r²SCAN gives Li2PaMoO6 (space group P-1) an average partial charge on lithium by Bader partitioning of 0.90 e, an average partial charge on protactinium by Bader partitioning of 3.00 e, an average partial charge on molybdenum by Bader partitioning of 2.65 e and an average partial charge on oxygen by Bader partitioning of -1.24 e.
r²SCAN predicts that lanthanum orthoantimonate (LaSbO$_{4}$) (space group P2$_{1}$/c) has a r2SCAN band gap before spin-orbit correction of 3.04 eV.
Boltzmann equation in r2SCAN predicts that Al$_{2}$Ta$_{6}$O$_{11}$ (space group P$\bar{3}$m1) (temperature: 300) has a mean κ$_{lat}$ at T = 300 K obtained by solving the phonon Boltzmann equation with r2SCAN force constants of 25.90 W/(m·K), a lattice contribution to the thermal conductivity along the least conducting axis at 300 K, calculated by solving the BTE with the r²SCAN functional of 17.93 W/(m·K), a ratio of κ$_{L}$ in the most conductive direction to that in the least conductive at 300 K (Boltzmann transport, r²SCAN) of 1.67, an average phonon linewidth-to-frequency ratio at 300 K from the Boltzmann transport equation with r2SCAN of 0.85 % and a wave-like tunneling fraction of the lattice thermal conductivity at 300 K from the Boltzmann transport equation with r2SCAN of 0.85 %.
r²SCAN gives sodium trihydrogen selenite (NaH$_{3}$Se$_{2}$O$_{6}$) (space group P2$_{1}$/c) an electron effective mass at 18° from the normal to the bc plane of 1.6 m_0, an electron effective mass along a direction 18° from [001] of 2.4 m_0 and an electron mass parallel to the b-axis of 4.8 m_0.
r2SCAN-L predicts that MgNbCu$_{4}$ (space group F$\bar{4}$3m) (on the lattice of MgZrCu4) has a density of electronic states g(E) within roughly 0.2 eV on either side of the Fermi level of 0.859 states/eV per atom.
r²SCAN predicts that Sr$_{2}$PtAuN (space group P4/mmm) has an unscreened Drude plasma frequency ħω_p of 4.38 eV, a minimum Drude plasma frequency over polarization directions of 3.48 eV, a lowest volume plasmon energy E$_{p}$ of 3.56 eV, a photon-energy span of the clear window above the plasmon of 0.00 eV, a negative of the ratio of the real to the imaginary part of the permittivity at 633 nm of 0.45 and a solar absorptance α$_{s}$ (opaque) of 50 %.
r2SCAN with HSE06 band edges gives Ba-site K (KBa) in orthorhombic barium metagermanate a number of unpaired electrons in the +1 charge state of 0.00, a number of unpaired electrons in the 0 charge state of 1 and a number of unpaired electrons in the -1 charge state of 0.00.
r²SCAN predicts that YHf$_{5}$ (space group P$\bar{6}$2m) has a wavelength of the reflectance dip of 690 nm and a reflectivity at the dip of 52 %.
r2SCAN+rVV10 predicts that the (01$\bar{1}$5) face of BiSiTe$_{3}$ (space group R$\bar{3}$) (outermost layer Te, subsurface Te, Bi, Si and Te) has a shift of the outer Te atoms toward the vacuum, relative to the slab midplane of -0.05 angstrom.
r²SCAN predicts that Na$_{2}$CuGaF$_{7}$ (space group C2/c) has a hull distance of 10 meV/atom, an E$_{coh}$ of 4.04 eV per atom and a density of 3.85 g/cm³.
r²SCAN gives the (10$\bar{1}$4) face of LaNi$_{2}$Si (space group R$\bar{3}$m) (remark: on (10−14), O next to La, H to La and Ni) a dissociation barrier of adsorbed H$_{2}$O (r2SCAN) of 0.14 eV, a transition-state energy E$_{TS}$ for dissociative adsorption of H$_{2}$O (r²SCAN) of -0.73 eV and a r2SCAN final-state (FS) energy of H$_{2}$O split into neighbouring adsorbates of -2.43 eV.
HSE06 gives Al$_{2}$BAs$_{3}$ (space group I$\bar{4}$m2) (+1.5% biaxial strain in the (001) plane) a calculated band-gap energy of 1.55 eV.